DFT (r2SCAN) predicts that Al$_3$Ni$_2$Fe (space group P4/mmm) has a magnetic moment of 0.0 μB per atom.

r²SCAN+rVV10 gives Bi$_8$AuPt$_3$ (space group R$\bar{3}$) a states at Fermi level with spin-orbit coupling of 0.37 per eV per atom.